crystal & space group & functional & remark & result \\
\hline
PtWTa$_2$SiGe$_3$ & Pm & PET-OMat-S (machine-learned potential) & - & cell volume (8 atoms) 129.5 Å³ \\
Ba$_2$F$_2$ClI & P4mm & SevenNet-l3i5 (machine-learned potential) & - & cell volume (6 atoms) 170.5 Å³ \\
BaAl2O4 & I41/a & HISS+SOC & - & cell volume 363.2 Å³; number of formula units Z 4 \\
Au$_{2}$CsK$_{2}$P$_{2}$Rb & Pm, #6 & r²SCAN & - & cell volume 247.6 Å³; number of formula units Z 1 \\
LiSe2 & Pa-3 & HSE & - & cell volume (Z = 4) 258.1 Å³ \\
Ca4BiTe2Br & I4/mmm & r2SCAN+D3(BJ) & - & cell volume 505.0 Å³; number of formula units Z 2 \\
Ag$_3$Ta$_2$ & I4/mmm & r²SCAN & - & cell volume 173.1 Å³; number of formula units Z 2 \\
Ce$_2$PCl$_2$ & P$\bar{3}$m1 & r2SCAN+rVV10 & - & cell volume (Z = 1) 138.6 Å³; volume per atom 27.72 Å³ \\
CaLaPrZn & I4/mmm & GGA-PBEsol & - & cell volume (Z = 4) 496.8 Å³; volume per atom 31.05 Å³ \\
Zn$_3$Pt$_3$Sb$_2$ & Pmm2 & optB88-vdW & doubtful: it relaxed to a cell whose proportions differ from the given one's by over 8% & cell volume 150.7 Å³; number of formula units Z 1 \\
PdTa$_6$Sb & Pm$\bar{3}$ & rSCAN & - & cell volume 142.9 Å³; number of atoms in the cell 8 \\
Ag2PdPt5 & Amm2 & EAM (force field) & - & cell volume (Z = 2) 242.8 Å³ \\
β-KrF$_2$ & - & r2SCAN+rVV10 & - & cell volume (Z = 2) 115.1 Å³; volume per atom 19.18 Å³ \\
ordered Hf$_{0.5}$Zr$_{0.5}$Co$_2$ & F$\bar{4}$3m & HSEsol & - & cell volume 306.1 Å³; number of atoms in the cell 24; volume per atom 12.75 Å³ \\
α-KHF2 & I4/mcm & PBE+D3(BJ) & - & cell volume 220.3 Å³; number of formula units Z 4 \\
Al$_2$NiCo & P4/mmm & LDA & - & cell volume 44.58 Å³; number of atoms in the cell 4 \\
Co5Ni3Pt2 & Amm2 & GGA-PBEsol & - & cell volume 230.6 Å³; number of atoms in the cell 20; volume per atom 11.53 Å³ \\
Pt$_2$Sc$_2$Mg & P4/mbm & TM & - & cell volume (Z = 2) 188.7 Å³; volume per atom 18.87 Å³ \\
Sn$_3$SiO$_8$ & C222 & HSE & - & cell volume 291.7 Å³; number of formula units Z 2 \\
Br$_{5}$Cs$_{2}$STa & I4mm, No. 107 & GGA-PBEsol & - & cell volume 599.2 Å³; number of atoms in the cell 18 \\
6H-ZnS & - & PET-OMat-S (machine-learned potential) & - & cell volume (12 atoms) 242.5 Å³ \\
Rh$_2$Ni$_{18}$O$_{21}$ & C2/m & r2SCAN+U & - & cell volume (Z = 2) 773.3 Å³ \\
NiCa$_2$ & Pnma & r²SCAN & - & cell volume 349.0 Å³; number of atoms in the cell 12; volume per atom 29.08 Å³ \\
CdCl2-type NiCl2 & R-3m & rev-vdW-DF2 & - & cell volume (hexagonal axes) 174.7 Å³; number of formula units Z 3; volume per atom 19.41 Å³ \\